DFT results

* CrVO4-type FePO₄, Fe 2p3/2 core level: HSE06 EB referred to the valence-band maximum (VBM) 706.93 eV